Simulation summary

We ran HSEsol on Y2Fe14B [P42/mnm] and found that its total magnetic moment is 35.93 μB per formula unit.
We ran r2SCAN+rVV10 on La$_{5}$Si$_{2}$Bi$_{2}$ [Cmce] and found that its magnetic moment is 2.2 μB/formula unit.
We ran r²SCAN on TiW2Au [P42/mmc] and found that its total spin moment is 0.00 μB per formula unit.
When the lead tungsten sulfide PbWS$_{4}$ [I4$_{1}$/a] is calculated with r2SCAN+rVV10, the total spin moment is 0.00 μB per formula unit.
When the tin tantalum sulfide Sn$_{2}$TaS$_{2}$ [R3m] is calculated with GGA-PBE, the total spin moment is 0.00 μB per formula unit.
When the barium zinc oxide Ba$_{3}$ZnO [Pm$\bar{3}$m] is calculated with r2SCAN+rVV10, the magnetic moment is 0.00 μB per formula unit.
We ran r2SCAN+U on MoPO4 [Cmcm] and found that its total spin moment is 0.00 μB per formula unit.
We ran r2SCAN+rVV10 on the sodium manganese indium selenide NaMn$_{2}$InSe$_{4}$ [I$\bar{4}$2m] and found that its magnetic moment per formula unit is 0.00 μB.
We ran r²SCAN on PtSrSi$_{2}$As [I4mm] and found that its net magnetisation per formula unit is 0.00 μ_B.
When AgSbF7 [Pnma] is calculated with r²SCAN, the total spin moment per formula unit is 0.00 μB.
When the barium scandium oxide Ba$_{2}$Sc$_{2}$O$_{5}$ [Pbam] is calculated with HSE, the net magnetisation per formula unit is 0.00 μ_B.
When FeB$_{2}$O$_{4}$ [C2/c] is calculated with HSE (remark: not the ground state), the total magnetic moment is 4.00 μB per formula unit.
When GdKPo$_{2}$ [P6$_{3}$/mmc] is calculated with DD-RSH-CAM (remark: another spin order may be lower), the total spin moment is 7.0 μB per formula unit.
We ran r²SCAN on the lithium lead fluoride Li$_{2}$PbF$_{6}$ [P$\bar{3}$1m] and found that its total spin moment is 0.00 μB/formula unit.
We ran r²SCAN on Ti$_{6}$C$_{3}$O$_{2}$ [C2/m] and found that its total spin moment is 0.00 μB per formula unit.
When TiAu2Cu [P4/mmm] is calculated with GGA-PBEsol (remark: another spin order may be lower), the total magnetic moment per formula unit is 0.60 μB.
When the cesium lithium protactinium sulfide CsLiPaS$_{3}$ [Cmcm] is calculated with r2SCAN+rVV10, the net magnetic moment is 0.00 μB per formula unit.
We ran mBEEF on CrAsSe [P213] and found that its net magnetic moment is 3.0 μB/formula unit.
We ran HSE on intermetallic Co$_{3}$Fe$_{3}$Cu$_{2}$ [Cmmm] (remark: doubtful: the cell isn't fully relaxed; another spin order may be lower) and found that its magnetic moment is 15.28 μB/formula unit.
When Mo3Cr [P4/nmm] is calculated with r²SCAN, the total spin moment per formula unit is 0.00 μB.
When intermetallic Mg$_{17}$TlAl$_{11}$ [Cm] is calculated with r²SCAN, the net moment is 0.00 μB/formula unit.
When the lithium gadolinium oxide LiGdO$_{2}$ [Pnma] is calculated with HSE (remark: other calculations of this phase find no net moment), the total magnetic moment is 7.0 μB/formula unit.
When the iron chromium oxide Fe$_{3}$CrO$_{8}$ [Cmmm] is calculated with r²SCAN (remark: the magnetic order is undecided), the magnetic moment per formula unit is 2.00 μB.
When the manganese zinc tin oxide MnZnSn$_{2}$O$_{6}$ [R3] is calculated with r²SCAN (remark: other calculations of this phase find no net moment), the total spin moment per formula unit is 5.0 μB.